Computed values

We ran r2SCAN+D4 on 2H-vanadium ditelluride (temperature: 300) and found that its proportion of heat-carrying phonon scattering due to four-phonon interactions in an r2SCAN BTE calculation at 300 K is 7.0 % and its thermal-conductivity-weighted median phonon mean free path at 300 K from r2SCAN BTE calculations is 60.8 nm.